crystal, symmetry, method, remark, total spin moment per formula unit [μB]
CsRu8Si6As2, P4/mmm, r²SCAN, -, 0.00
Na3CrCo2O6, C2/m, PBE+U, another spin order may be lower, 3.0